Calculated properties

* C9H10Cl2CuN2 (space group P-1): r2SCAN+rVV10 formation energy -0.10 eV per atom
* Ag2 Co1 Se8 Sn3 (space group R-3m): r2SCAN formation energy -0.35 eV per atom